Computed values

[r2SCAN meta-GGA] NdCu2GeP (space group I4mm): unit-cell volume = 167.1 Å³, number of atoms in the cell = 10
[DFT (PBE)] anti-Ruddlesden–Popper Ca₄Bi₂O: volume of the conventional unit cell (14 atoms) = 377.6 Å³, volume per atom = 26.97 Å³
[r2SCAN meta-GGA] V₄Cr₃Al (space group P4/mmm): conventional cell volume = 104.2 Å³, number of atoms in the cell = 8
[AM05] LiAuP₂ (space group Cm): unit-cell volume = 152.3 Å³, number of atoms in the cell = 8
[r2SCAN+U] Bi₂VO₅ (space group Imm2): unit cell volume (Z = 2) = 231.0 Å³
[r2SCAN+rVV10] Ni5In (space group Cmmm): volume of the unit cell = 141.7 Å³, number of atoms in the cell = 12, volume per atom = 11.81 Å³
[SevenNet-0 (machine-learned potential)] AuGaO₂ (space group P6₃/mmc): cell volume V (Z = 2) = 100.5 Å³, volume per atom = 12.57 Å³
[PET-OMat-S (machine-learned potential)] rock-salt YbS (space group Fm3̄m): cell volume V = 157.3 Å³, number of formula units Z = 4
[r2SCAN meta-GGA] MgIr4B4 (space group P42/n): cell volume (Z = 2) = 223.2 Å³
[DFT (PBEsol)] MnAl (space group I41/amd): cell volume = 105.2 Å³, number of formula units Z = 4
[DFT (PBEsol)] Si₃CGe₂ (space group P3m1): volume of the conventional unit cell (6 atoms) = 104.8 Å³
[PET-MAD-S 1.6 (machine-learned potential)] MoP (space group I4₁md): unit cell volume = 115.7 Å³, number of atoms in the cell = 8